{"compound": "AlB2-type VB2", "system": "at T = 600 K", "method": "r2SCAN meta-GGA", "median free path (heat carriers) [nm]": 99, "median speed (heat carriers) [km/s]": 6.2, "median lifetime (heat carriers) [ps]": 16}
{"compound": "Zn2Sn2AsP3", "space_group": "No. 5", "system": "H interstitial, defect formation energy minimized over growth conditions", "method": "r2SCAN with HSE06 band edges", "formation energy with Fermi level in mid gap [eV]": 1.54}
{"compound": "ScRu4Sn3", "space_group": "I4/mmm", "method": "r2SCAN meta-GGA", "wavelength (dip in reflectance) [nm]": 410, "reflectance (dip in reflectance) [%]": 42}
{"compound": "Cu2S", "space_group": "No. 62", "method": "r2SCAN meta-GGA", "gap slope with pressure [meV/GPa]": -63.3, "computed gap slope with log volume [eV]": 3.68, "computed least direct gap slope with log volume [eV]": 4.50, "hydrostatic bulk modulus [GPa]": 58.1}
{"compound": "Sb2Te3", "space_group": "R-3m", "experiment": "formation enthalpy -56.5 kJ/mol (rhombohedral, 298 K)", "method": "DFT-LDA", "formation energy [eV/atom]": -0.1}
{"compound": "Li4Pt", "space_group": "No. 87", "method": "r2SCAN meta-GGA", "colour CIELAB (L*)": 85, "colour CIELAB (a*)": 5, "colour CIELAB (b*)": 13, "colour CIELAB (C*)": 14}
{"compound": "amorphous Co75Ti14B11", "method": "r2SCAN meta-GGA", "remark": "a learned potential made the glass", "density [g/cm³]": 7.88}
{"compound": "SrBiFeTiO6", "space_group": "No. 146", "system": "at T = 300 K", "method": "r2SCAN+U", "lattice thermal conductivity [W/(m K)]": 2.8, "isotopically pure lattice thermal conductivity [W/(m K)]": 2.8, "lattice thermal conductivity in 100 nm grains [W/(m K)]": 2.0, "lattice thermal diffusivity [mm²/s]": 1.0, "isochoric heat capacity [MJ/(m³ K)]": 2.70, "heat capacity weighted anharmonic linewidth percent of frequency": 4.0}